Calculated properties

Within DFT-r2SCAN, BaPaMoO6 (P-31c) is found to have a Curie temperature of 13 K, a mean field temperature of 18 K, a Curie Weiss temperature of 18 K, a magnon bandwidth of 13 meV, a spin wave stiffness of 49 meV Å² and an exchange stiffness of 0.13 pJ/m.